Within r2SCAN, InHf$_3$N$_2$ (P6$_3$/mmc) is found to have an occupation n_2p per N atom of 4.1 and a band center ε_2p − E$_F$ of occupied N states of -5.60 eV. Within r2SCAN, CaO is found to have an occupation n_2p per O atom of 5.4 and a VBM-referenced center of mass of the occupied O 2p partial DOS of -1.08 eV. Rb3Li(SeO3)2 (P-3m1) was studied in r2SCAN, where its occupation n_4p per Rb atom equals 6.0, its VBM-referenced center of mass of the occupied Rb 4p partial DOS equals -8.93 eV, its occupation n_4p per Se atom equals 2.2, its VBM-referenced center of mass of the occupied Se 4p partial DOS equals -4.51 eV, its occupation n_2p per O atom equals 5.0 and its VBM-referenced center of mass of the occupied O 2p partial DOS equals -2.00 eV. LaRhGe2 (Cmcm) was studied in r2SCAN, where its occupation n_5d per La atom equals 2.1, its band center ε_5d − E$_F$ of occupied La states equals -2.47 eV, its occupation n_4f per La atom equals 0.2, its band center ε_4f − E$_F$ of occupied La states equals -1.72 eV, its occupation n_4d per Rh atom equals 8.3 and its band center ε_4d − E$_F$ of occupied Rh states equals -2.76 eV. La3Au2Al4 (C2/m) was studied in r2SCAN, where its occupation n_3p per Al atom equals 2.2 and its band center ε_3p − E$_F$ of occupied Al states equals -2.22 eV. Within r2SCAN, SrPt$_4$Zn$_8$ (I4/mmm) is found to have an occupation n_5d per Pt atom of 9.3, a band center ε_5d − E$_F$ of occupied Pt states of -3.67 eV, an occupation n_3d per Zn atom of 10 and a band center ε_3d − E$_F$ of occupied Zn states of -7.60 eV. Within r2SCAN, Y$_6$PSe$_3$S$_2$ (C2/m) is found to have an occupation n_4d per Y atom of 2.1, an occupation n_3p per P atom of 3.9, a band center ε_3p − E$_F$ of occupied P states of -3.73 eV, an occupation n_4p per Se atom of 4.7, a band center ε_4p − E$_F$ of occupied Se states of -4.87 eV and an occupation n_3p per S atom of 4.6. Within r2SCAN, YSc$_5$S$_6$ (C2/m) is found to have an occupation n_4d per Y atom of 2.3, an occupation n_3d per Sc atom of 2.0, a band center ε_3d − E$_F$ of occupied Sc states of -3.56 eV, an occupation n_3p per S atom of 4.8 and a band center ε_3p − E$_F$ of occupied S states of -5.66 eV.